- Mg3 Pt12 Sb1 [No. 123]: DFT (r2SCAN) bulk elastic modulus 208 GPa
- Mo1 Ta1 Ti4 [No. 12]: DFT (r2SCAN) bulk elastic modulus 141 GPa